Computed values

Formula & Symmetry & Method & Remark & Result \\
\hline
CaSiF₆ & P312 & r2SCAN & - & magnetic moment per formula unit 0.00 μB \\
matlockite-type DyOCl & - & HSE06 & other calculations of this phase find no net moment & total spin moment per formula unit 5.00 μB \\
BaNi₁₀P₆ & Cmce & r2SCAN & - & total magnetic moment 0.00 μB per formula unit \\
Sr₂NiTeO₆ & P4/mbm & PBE & - & total magnetic moment 0.48 μB/formula unit \\
HfMoO₄ & P2₁/c & PBEsol & other calculations of this phase find no net moment & net magnetic moment 1.98 μB per formula unit \\
HfGe & Pnma & r²SCAN+rVV10 & - & net magnetic moment per f.u. 0.00 μB \\
BiScS₃ & R3c & r²SCAN+rVV10 & - & total spin moment 0.00 μB per formula unit \\
cubic K₂OsBr₆ & - & RPBE & - & magnetic moment 1.97 μB/formula unit \\
KBaRhH₆ & F4̄3m & r2SCAN & - & total spin moment per formula unit 0.00 μB \\
SrZnOSe & P6₃mc & r2SCAN & - & magnetic moment per formula unit 0.00 μB \\
ZnTi4N3 & P63/mmc & r2SCAN & - & magnetic moment 0.00 μB/formula unit \\
Sc₂CS & P6₃/mmc & r2SCAN & - & magnetic moment per formula unit 0.00 μB \\